Calculated properties

## half-Heusler LiCdP [F-43m]
r2SCAN results
net magnetic moment per formula unit: 0.00 μB